Calculated properties

With TASK, we obtain for cubic AsKSr (F4̄3m, cubic) (remark: doubtful) a hole effective mass (harmonic mean over directions) of 1.695 m₀.

With PBEsol, we obtain for monoclinic Ge₂HfO₈Sn (Cm, monoclinic) a hole effective mass (harmonic mean over directions) of 5.892 m₀, a G_Hill of 62.37 GPa, a Hill Young's modulus E_H of 167.4 GPa, a Poisson's ratio ν_H in the Hill approximation of 0.342 and a v_L (polycrystal) of 6.323 km/s.

Calculations on orthorhombic GeMg₂N₄Zr (Pmn2₁, orthorhombic) with LDA (remark: doubtful) yield a hole effective mass (harmonic mean over directions) of 2.706 m₀.

Calculations on rhombohedral ordered Hf₀.₇₅Zr₀.₂₅O₂ (R3̄m, rhombohedral) (external pressure of 15 GPa) with r²SCAN yield a hole effective mass (harmonic mean over directions) of 0.703 m₀.

Calculations on monoclinic MgMnMo₂O₈ (P2, monoclinic) ((010) biaxial strain, ε = +1%) with PBEsol yield a hole effective mass (harmonic mean over directions) of 1.025 m₀, a largest atomic spin magnetic moment of 4.139 Bohr magnetons, a strain energy per atom of 1.495 meV/atom and a mean in-plane stress (negative in compression) of 2.467 GPa.

Calculations on trigonal Br₆Mg₂Mn (P3̄1m, trigonal) with PBEsol (remark: doubtful) yield a hole effective mass (harmonic mean over directions) of 1.267 m₀.

With PBEsol, we obtain for tetragonal ZrGeO₄ (zirconium germanate) (P4̄m2, tetragonal) (remark: doubtful) a hole effective mass (harmonic mean over directions) of 1.530 m₀.

With SG4, we obtain for rhombohedral In₃O₈ScZn₂ (R3̄m, rhombohedral) a hole effective mass (harmonic mean over directions) of 1.264 m₀.

With PBEsol, we obtain for tetragonal BiLuO₄ (I4₁/a, tetragonal) (remark: doubtful) a hole effective mass (harmonic mean over directions) of 2.565 m₀.

Calculations on orthorhombic CdK₂Si (Cmcm, orthorhombic) with r²SCAN (remark: doubtful: the gap is so narrow that the bands may be inverted) yield a hole effective mass (harmonic mean over directions) of 0.805 m₀.

With PBEsol, we obtain for triclinic CuLiMgSSiTe₃ (P1, triclinic) a hole effective mass (harmonic mean over directions) of 0.404 m₀, a G_Hill of 16.87 GPa, a Hill Young's modulus E_H of 44.91 GPa, a highest zone-center phonon frequency of the computed cell of 445.3 cm⁻¹, an E_mix (ref. MgCu₂SiSTe₃ and MgLi₂SiSTe₃, both Cm) of 1.003 meV/atom and a Poisson's ratio ν_H in the Hill approximation of 0.331.

Calculations on orthorhombic Al₄AsP₂Sb (Amm2, orthorhombic) with PBEsol yield a hole effective mass (harmonic mean over directions) of 0.259 m₀, a G_Hill of 38.96 GPa, a Hill Young's modulus E_H of 99.12 GPa, a Poisson's ratio ν_H in the Hill approximation of 0.272 and a calculated Vickers hardness (empirical relation) of 5.883 GPa.

Calculations on rhombohedral AgRhS₂ (R3̄m, rhombohedral) with PBEsol yield a hole effective mass (harmonic mean over directions) of 0.886 m₀.

Calculations on orthorhombic AsCd₂Cs₄Mg₂Sb₃ (Fmm2, orthorhombic) (external pressure of 2 GPa) with PBEsol (remark: doubtful: the gap is so narrow that the bands may be inverted) yield a hole effective mass (harmonic mean over directions) of 0.357 m₀.

With PBEsol, we obtain for LaAlSeS (Pm) a hole effective mass (harmonic mean over directions) of 0.880 m₀, a G_Hill of 40.64 GPa, a Hill Young's modulus E_H of 99.93 GPa, a highest zone-center phonon frequency of the computed cell of 366.6 cm⁻¹, a Poisson's ratio ν_H in the Hill approximation of 0.230 and a v_L (polycrystal) of 4.721 km/s.

With r²SCAN+D3(BJ), we obtain for triclinic C₁₆H₄Br₄N₄ (P1̄, triclinic) ((100) biaxial strain, ε = +3.6%) (remark: doubtful) a hole effective mass (harmonic mean over directions) of 1.989 m₀.

With WC, we obtain for Cs3RbSe2 (P-4m2) a hole effective mass (harmonic mean over directions) of 2.437 m₀.

Calculations on monoclinic C₁₂H₂₈NiP₂Se₄ (P2₁/c, monoclinic) (external pressure of 3 GPa) with r²SCAN (remark: doubtful) yield a hole effective mass (harmonic mean over directions) of 7.314 m₀.

With LDA, we obtain for monoclinic F₆InSb (C2/m, monoclinic) (remark: doubtful: the cell may not be fully relaxed) a hole effective mass (harmonic mean over directions) of 1.076 m₀.

With PBEsol+D3(BJ), we obtain for triclinic ordered Zn₀.₂₅Cd₀.₇₅Sb₂ (P1, triclinic) a hole effective mass (harmonic mean over directions) of 0.325 m₀.

Calculations on hexagonal Mg₄Nb₂O₉ (P6₃/m, hexagonal) with r²SCAN+D3(BJ) (remark: doubtful) yield a hole effective mass (harmonic mean over directions) of 1.945 m₀.

With TPSS, we obtain for CsCl-type SrTe (Pm-3m) (at 1 GPa) a hole effective mass (harmonic mean over directions) of 0.268 m₀ and a median energy of optical transitions of 4.319 eV.

With LDA, we obtain for hexagonal CuLuO₂ (P6₃/mmc, hexagonal) a hole effective mass (harmonic mean over directions) of 1.317 m₀, a G_Hill of 37.26 GPa, a Hill Young's modulus E_H of 103.1 GPa, a C11 of 210.9 GPa and a C12 of 77.22 GPa.

Experiment gives unstrained GaAs (zinc blende, F-43m) a hole mass of 0.5 m_e. With LDA, we obtain for wurtzite GaAs (P63mc) (-1.5% biaxial strain in the (11-20) plane) a hole effective mass (harmonic mean over directions) of 0.098 m₀, a strain energy per atom of 5.018 meV/atom and a mean in-plane stress (negative in compression) of -2.419 GPa.